DFT results

When CaNiSn (Pnma) is calculated with r²SCAN, the unscreened intraband plasma energy is 3.72 eV, the minimum principal-axis bare plasma energy ħω_p,min is 3.11 eV, the ħω of the lowest plasmon is 12.99 eV, the solar absorptivity of the opaque material is 44 %, the visible light transmittance of a 10 nm film is 34 % and the hyperbolic spectral bandwidth Δ(ħω) is 0.00 eV.
We ran vdW-DF on CuAl₇ intermetallic (P4/mmm) and found that its calculated bandgap is 0.00 eV.